DFT results

| crystal | symmetry | functional | remark | total magnetic moment [μB per formula unit] |
|---|---|---|---|---|
| Ba2USe2S2 | I4/mmm | r2SCAN+rVV10 | - | 2.00 |
| MnFe6In4AlO18 | Pnnm | r2SCAN+U+rVV10 | the magnetic order is undecided | 0.00 |
| LaZnTl | P63mc | PBE | - | 0.00 |
| LiCuMnCl6 | P42nm | r2SCAN+U | - | 0.00 |
| Ca4Cu3Ga | Pm | r²SCAN | - | 0.00 |
| Y3Cu2Al9 | Immm | r²SCAN | - | 0.00 |
| Ti2B2C | P63/mmc | r²SCAN | - | 0.00 |
| Cu8Ge3 | C2/m | PBEsol | - | 0.00 |
| PaAl2 | P6/mmm | r²SCAN | - | 0.00 |
| YTeBr | Pmmn | r2SCAN+D4 | - | 0.00 |
| Fe5Pt4Pd | Pmmm | AM05 | another spin order may be lower | 16.10 |
| Mn3NbZn8 | P3m1 | PBEsol | another spin order may be lower | 7.74 |
| Ni7Pd2 | P-31m | optPBE-vdW | another spin order may be lower | 5.10 |
| C14 HfMn2 | P63/mmc | PBE | - | 1.17 |
| AcAsO | P2221 | r²SCAN | - | 0.00 |
| KCoO2 | P41212 | r2SCAN+U | - | 0.00 |
| VPd5Zn4 | P4/mmm | r²SCAN | - | 0.00 |
| VFeF6 | R-3 | MS-B86bl | - | 3.00 |
| Ba3SnO5 | I4/mcm | r²SCAN | - | 0.00 |
| K3MnO4 (potassium hypomanganate) | I-42m | r2SCAN+U | - | 0.00 |
| GdF3 (gadolinium fluoride) | P63/m | r²SCAN | the magnetic order is undecided | 7.0 |
| KCuSe | P63/mmc | HSE06+D3 | - | 0.00 |
| Tl4CdBr6 | Im-3m | r2SCAN+rVV10 | - | 0.00 |
| GeCl2 (germanium dichloride) | P41212 | optB86b-vdW | - | 0.00 |
| Sr3Ni2O5 | Immm | r2SCAN+U | - | 0.00 |
| Sc2NbVO7 | Cm | TPSS | another spin order may be lower | 2.00 |
| CeEuCo4Si4 | P4/mmm | r²SCAN | - | 5.66 |
| Cu3Co4O7 | R3m | r²SCAN | - | 0.00 |
| Ni7SnP2 | I4/mmm | r²SCAN | - | 0.26 |
| TiNbMo2 | Fm-3m | r²SCAN | - | 0.00 |
| TaSeS | P63mc | r²SCAN | the magnetic order is undecided | 0.8 |
| LaMnBi2 | P4/nmm | r²SCAN | the magnetic order is undecided | 0.00 |